Computed values

Fm-3m HfN(100) on Pnna GeAsSe(001) | r2SCAN+rVV10 with HSE06 band edges (remark: this method failed a lab check: a barrier's change between two metals on one substrate) | electron barrier 0.916 eV | hole barrier 1.36 eV
NbNiRhIn (space group F-43m) | DFT (r2SCAN) | unscreened plasma energy of free electrons 2.47 eV | lowest plasmon 14.56 eV | sunlight absorbed by an opaque piece 46 % | daylight through a 10 nm film 22 % | mean interband ε2 from 800 to 2500 nm 29
IrCu₂ (space group P6̄2m) | MACE-MPA-0 (machine-learned potential) | lowest optical phonon at the zone centre (negative if imaginary) -30.30 cm⁻¹
Ba₂Pd₁₇ (space group R3̄m) | DFT (r2SCAN) | permittivity at 633 nm (ε1) -7.7 | permittivity at 633 nm (ε2) 18
ZnAlGaO₄ (space group Fd3̄m), chemically disordered alloy | DFT (r2SCAN) | mixing energy 6.1 meV/atom | interaction parameter 0.085 eV per shared site | density 5.44 g/cm³ | volume above Vegard's law 0.1 %
CuRuO₄ (space group Pnc2) | r2SCAN+rVV10 | volume 9.9 Å³/atom
langasite-type Pb₃Mn₃(TeO₆)(PO₄)₂ | r2SCAN+U | field gradient Vzz (P) -1.94 ×10²¹ V/m² | field gradient's asymmetry (P) 0.00 | field gradient Vzz (Te) 0.93 ×10²¹ V/m² | field gradient's asymmetry (Te) 0.09
RuGe₂ (space group P4/mmm) | SCAN (remark: doubtful: it includes the strain energy of another functional's geometry) | formation energy -0.24 eV/atom
CaAg₂US₄ (space group Cm) | r2SCAN shifted to the HSE06 gap | calculated onset above band gap 0.01 eV | onset of direct absorption at 10 per μm 1.88 eV | direct absorption at 589 nm 8.7 per μm | efficiency of an ideal solar cell 0.5 μm thick by direct absorption 29.1 %
MnPd₆In₃ (space group P2₁/m) | DFT (r2SCAN) | nearest neighbours (Mn–Pd) 2.67 Å | nearest neighbours (Pd–In) 2.68 Å
Ni4CuZn3 (space group R-3m) | DFT (r2SCAN) | states at the Fermi level per eV per atom of its element (Ni 3d) 0.66 | states at the Fermi level per eV per atom of its element (Cu 3d) 0.11 | states at the Fermi level per eV per atom of its element (Zn 3d) 0.009
Eu₂TeI₂ (space group P3̄m1) | r2SCAN+rVV10 | mean electron effective mass 0.42 m_e
ScIrZn (space group Cmcm) | DFT (r2SCAN) | bulk modulus 143 GPa
YMnFe (space group Imma) | DFT (r2SCAN) | electrons per atom (filled shells, Y 4d) 2.4 | band centre from the Fermi level (filled shells, Y 4d) -1.70 eV | electrons per atom (filled shells, Mn 3d) 5.5 | band centre from the Fermi level (filled shells, Mn 3d) -3.02 eV | electrons per atom (filled shells, Fe 3d) 6.7 | band centre from the Fermi level (filled shells, Fe 3d) -2.45 eV
CaYMn₄Ge₄ (space group P4/mmm) | DFT (r2SCAN) | formation energy -0.55 eV/atom
SrAgP (space group P6₃/mmc) | DFT (r2SCAN) | rms displacement along one axis at 298 K (Sr) 0.098 Å | rms displacement along one axis at 298 K (Ag) 0.104 Å | rms displacement along one axis at 298 K (P) 0.098 Å
ZnAlAsSe (space group R3m), n-type carriers | HSE06 + spin-orbit coupling | Seebeck coefficient at 900 K (doping 1e+18 per cm³) -431 μV/K | Seebeck coefficient at 900 K (doping 1e+19 per cm³) -251 μV/K | Seebeck coefficient at 900 K (doping 1e+20 per cm³) -157 μV/K
LaGeSi (space group I4̄m2) | DFT (r2SCAN) | field gradient Vzz (Ge) -10.7 ×10²¹ V/m² | field gradient's asymmetry (Ge) 0.12 | quadrupole coupling size (Ge) 50.7 MHz | highest NQR line (Ge) 8.43 MHz | field gradient Vzz (Si) -3.23 ×10²¹ V/m² | field gradient's asymmetry (Si) 0.39
Sr₂HfSnO₆ (space group P2₁/c) | hybrid DFT (HSE06) | calculated least direct gap 6.02 eV | calculated band gap with spin-orbit coupling 5.96 eV | calculated least direct gap with spin-orbit coupling 6.02 eV
FrKCl₂ (space group R3̄m) | DFT (r2SCAN) (remark: without LO-TO splitting) | highest zone-center phonon frequency 145 cm-1
La₀.₅Ti₀.₅O₁.₅N₀.₁₇ on 4H-SiC | r2SCAN with hybrid band edges (remark: a learned potential made the glass) | hole barrier 1.73 eV
Bi(TeO₃)I (space group P2₁/c) | r2SCAN+rVV10 | layer electron affinity 3.62 eV | layer thickness between outermost nuclei 6.55 Å | layer spacing in the crystal 8.80 Å | shortest contact between layers 3.71 Å
MnRuAs (space group P-62m) | r2SCAN + spin-orbit coupling | orbital moments (spins along a, Ru) 0.001 μB
LaZnAl (space group Imm2) | DFT (r2SCAN) | elastic constant (C11) 123 GPa | elastic constant (C12) 31.1 GPa | elastic constant (C13) 27.7 GPa | elastic constant (C22) 114 GPa | elastic constant (C23) 43.0 GPa | elastic constant (C33) 77.6 GPa
YScIr₂ (space group P4/mmm) | DFT (r2SCAN) | interband ε2 (0.5 eV) 64 | interband ε2 (0.75 eV) 66 | interband ε2 (1 eV) 50 | interband ε2 (1.25 eV) 32 | interband ε2 (1.5 eV) 21 | interband ε2 (2 eV) 11
BiGa₂S₄ (space group P4/nnc), n-type carriers | r2SCAN + spin-orbit coupling | highest power factor over relaxation time (300 K) 6.2 ×10¹⁰ W/(m K² s) | highest power factor over relaxation time (600 K) 6.0 ×10¹⁰ W/(m K² s) | highest power factor over relaxation time (900 K) 4.8 ×10¹⁰ W/(m K² s)
Ti₂Ir₂Zn (space group P4/mbm) | AM05 (remark: doubtful: it includes the strain energy of another functional's geometry) | formation energy -0.56 eV/atom
barium neodymium niobate (Ba₂NdNbO₆) (space group Fm3̄m), n-type carriers | r2SCAN + spin-orbit coupling | Seebeck coefficient at 900 K (doping 1e+18 per cm³) -766 μV/K | Seebeck coefficient at 900 K (doping 1e+19 per cm³) -567 μV/K | Seebeck coefficient at 900 K (doping 1e+20 per cm³) -369 μV/K | Seebeck coefficient at 900 K (doping 1e+21 per cm³) -172 μV/K
Ba₂Al (space group C2/m) | r2SCAN+rVV10 | density 3.56 g/cm³
NaLaCoWO₆ (space group P2₁) | r2SCAN+U | rms displacement at 298 K (O, a) 0.087 Å | rms displacement at 298 K (O, b) 0.092 Å | rms displacement at 298 K (O, c) 0.089 Å
silver(I) dichromate (Ag₂Cr₂O₇) (space group P1̄) | DFT (r2SCAN) | mean Bader basin volume (Ag) 17.4 Å³ | mean Bader basin volume (Cr) 7.3 Å³ | mean Bader basin volume (O) 14.5 Å³
C₈H₄Br₂O₂ (space group C2/c) | r2SCAN+rVV10 | field gradient Vzz (O) 13.4 ×10²¹ V/m² | field gradient's asymmetry (O) 0.10 | quadrupole coupling size (O) 8.29 MHz | highest NQR line (O) 2.48 MHz | field gradient Vzz (Br) 77.8 ×10²¹ V/m² | field gradient's asymmetry (Br) 0.04